| crystal | symmetry | functional | result |
|---|---|---|---|
| C10H6Br2Cl2CuF2N2 | P21/c | r2SCAN+rVV10 | V_zz(Cl) 13.9 ×10²¹ V/m²; EFG asymmetry (Cl) 0.29; abs(C_Q) for Cl 27.5 MHz; highest zero-field quadrupole resonance frequency of the Cl nuclei 14.0 MHz; V_zz(F) 28.0 ×10²¹ V/m²; EFG asymmetry (F) 0.17 |
| LaYRh2Ga2 | P-3m1 | r2SCAN meta-GGA | V_zz(Rh) 10.6 ×10²¹ V/m²; EFG asymmetry (Rh) 0.00; V_zz(Ga) 14.2 ×10²¹ V/m²; EFG asymmetry (Ga) 0.00; abs(C_Q) for Ga 58.9 MHz; highest zero-field quadrupole resonance frequency of the Ga nuclei 29.4 MHz |
| ordered EuCd₀.₅Zn₀.₅ | P4/mmm, #123 | r2SCAN meta-GGA | V_zz(Eu) -1.30 ×10²¹ V/m²; EFG asymmetry (Eu) 0.00; abs(C_Q) for Eu 28.4 MHz; highest zero-field quadrupole resonance frequency of the Eu nuclei 8.52 MHz; V_zz(Cd) -1.53 ×10²¹ V/m²; EFG asymmetry (Cd) 0.00 |
| BaCuGa₃ | Cmcm, #63 | r2SCAN meta-GGA | V_zz(Ba) 3.56 ×10²¹ V/m²; EFG asymmetry (Ba) 0.30; abs(C_Q) for Ba 20.3 MHz; highest zero-field quadrupole resonance frequency of the Ba nuclei 10.3 MHz; V_zz(Cu) 2.30 ×10²¹ V/m²; EFG asymmetry (Cu) 0.25 |
| SrAg5 | P6/mmm | r2SCAN meta-GGA | V_zz(Sr) 4.66 ×10²¹ V/m²; EFG asymmetry (Sr) 0.00; abs(C_Q) for Sr 34.3 MHz; highest zero-field quadrupole resonance frequency of the Sr nuclei 5.72 MHz |
| In₂Ga₇ | P3̄1m, #162 | r2SCAN meta-GGA | V_zz(In) -10.5 ×10²¹ V/m²; EFG asymmetry (In) 0.00; abs(C_Q) for In 196 MHz; highest zero-field quadrupole resonance frequency of the In nuclei 32.7 MHz |
| Cs₂H₂Po | C2/c, #15 | r2SCAN+rVV10 | V_zz(Cs) 1.93 ×10²¹ V/m²; EFG asymmetry (Cs) 0.03; abs(C_Q) for Cs 0.160 MHz; highest zero-field quadrupole resonance frequency of the Cs nuclei 0.034 MHz; V_zz(H) 3.10 ×10²¹ V/m²; EFG asymmetry (H) 0.00 |
| CrTaMoO₆ | C2/c, #15 | r2SCAN+U | V_zz(Cr) -0.33 ×10²¹ V/m²; EFG asymmetry (Cr) 0.06; abs(C_Q) for Cr 1.20 MHz; highest zero-field quadrupole resonance frequency of the Cr nuclei 0.598 MHz; V_zz(Ta) 11.1 ×10²¹ V/m²; EFG asymmetry (Ta) 0.35 |
| YZr2Ni9 | P4/mmm | r2SCAN meta-GGA | V_zz(Y) -0.97 ×10²¹ V/m²; EFG asymmetry (Y) 0.00; V_zz(Zr) 0.12 ×10²¹ V/m²; EFG asymmetry (Zr) 0.00; abs(C_Q) for Zr 0.515 MHz; highest zero-field quadrupole resonance frequency of the Zr nuclei 0.155 MHz |
| Na₃PaZr₂Se₆ | P1̄, #2 | r2SCAN meta-GGA | V_zz(Zr) -1.86 ×10²¹ V/m²; EFG asymmetry (Zr) 0.31; abs(C_Q) for Zr 7.91 MHz; highest zero-field quadrupole resonance frequency of the Zr nuclei 2.33 MHz |
| LuFe₆Sn₆ | P6/mmm, #191 | r2SCAN meta-GGA | V_zz(Lu) -1.59 ×10²¹ V/m²; EFG asymmetry (Lu) 0.00; abs(C_Q) for Lu 134 MHz; highest zero-field quadrupole resonance frequency of the Lu nuclei 28.8 MHz; V_zz(Fe) 3.32 ×10²¹ V/m²; EFG asymmetry (Fe) 0.79 |
| CoRuIr₆ | P4/mmm, #123 | r2SCAN meta-GGA | V_zz(Co) 3.15 ×10²¹ V/m²; EFG asymmetry (Co) 0.39; abs(C_Q) for Co 32.0 MHz; highest zero-field quadrupole resonance frequency of the Co nuclei 6.76 MHz; V_zz(Ru) 0.37 ×10²¹ V/m² |
| Ag₂VO(P₂O₇) | P2₁/c, #14 | r2SCAN+U | V_zz(V) 1.27 ×10²¹ V/m²; EFG asymmetry (V) 0.16; abs(C_Q) for V 1.60 MHz; highest zero-field quadrupole resonance frequency of the V nuclei 0.342 MHz |
| Ag6CuF8 | C2/m | r2SCAN+U | V_zz(Cu) -22.5 ×10²¹ V/m²; EFG asymmetry (Cu) 0.05; abs(C_Q) for Cu 120 MHz; highest zero-field quadrupole resonance frequency of the Cu nuclei 59.9 MHz |
| BaV₂TeO₈ | C2/m, #12 | r2SCAN meta-GGA | V_zz(Ba) -16.9 ×10²¹ V/m²; EFG asymmetry (Ba) 0.24; abs(C_Q) for Ba 96.5 MHz; highest zero-field quadrupole resonance frequency of the Ba nuclei 48.7 MHz; V_zz(V) 1.83 ×10²¹ V/m²; EFG asymmetry (V) 0.79 |
| Ca₂InBiSb | P2₁/m, #11 | r2SCAN+rVV10 | V_zz(In) -5.63 ×10²¹ V/m²; EFG asymmetry (In) 0.86; abs(C_Q) for In 105 MHz; highest zero-field quadrupole resonance frequency of the In nuclei 16.4 MHz; V_zz(Bi) -77.7 ×10²¹ V/m²; EFG asymmetry (Bi) 0.51 |